We ran DFT-r2SCAN on NaLi3Cl4 (space group #44) and found that its mean interatomic distance between sodium and its 5 nearest neighbouring atoms is 2.645 Å.